Calculated properties

Compound, Space group, Case, Functional, Result
P4/nmm BaHBr(101) on R3m BaTiO3(11-20), -, -, r2SCAN+rVV10 with HSE06 band edges, ΔEv (BaHBr relative to BaTiO3) 1.16 eV; ΔEc (BaHBr relative to BaTiO3) 1.58 eV
cubic IrFeMnTa, "F-43m, no. 216", -, r2SCAN, density of states at the Fermi level with spin-orbit coupling 0.30 per eV per atom; cohesive energy per atom with spin-orbit coupling (SOC) 5.80 eV/atom
MoRh5Zn4, P4/mmm, -, r2SCAN, plasma energy ħω_p 5.90 eV; RMS Fermi velocity 5.79 ×10⁵ m/s; ρ·λ 8.52 ×10⁻¹⁶ Ω m²; minimum plasma energy ħω_p 4.48 eV; maximum plasma frequency 6.49 eV; resistivity scaling figure of merit ρλ for the best axis 7.01 ×10⁻¹⁶ Ω m²
Cd3MgS4, R3m, -, GW (G₀W₀@r2SCAN), calculated energy gap 2.59 eV
sulvanite-type Cu3TaTe4(110)/orthorhombic NiFe2O4(100) [spinel (110)] interface, -, -, r2SCAN+rVV10 with HSE06 band edges, ΔEv (Cu3TaTe4 relative to NiFe2O4) 1.23 eV; ΔEc (Cu3TaTe4 relative to NiFe2O4) 0.35 eV
hexagonal Co3HfB2, "P6/mmm, no. 191", -, r2SCAN, plasma energy ħω_p 4.54 eV; RMS Fermi velocity 4.73 ×10⁵ m/s; ρ·λ 12.1 ×10⁻¹⁶ Ω m²; minimum plasma energy ħω_p 2.91 eV; maximum plasma frequency 6.71 eV; resistivity scaling figure of merit ρλ for the best axis 6.07 ×10⁻¹⁶ Ω m²
monoclinic LiSe2Br6, "C2/m, no. 12", -, r2SCAN+rVV10, average volume per atom 29.0 A^3/atom
rhombohedral TiCr2NiO6, "R3, no. 146", at 300 K, r2SCAN+U, lattice thermal conductivity (kL) 20 W m⁻¹ K⁻¹; monoisotopic lattice thermal conductivity 20 W m⁻¹ K⁻¹; lattice thermal conductivity at a grain size of 100 nm 10 W m⁻¹ K⁻¹; phonon thermal diffusivity 6.6 mm²/s; isochoric heat capacity per unit volume 3.06 MJ/(m³ K); Cv-weighted anharmonic phonon linewidth as % of frequency 0.97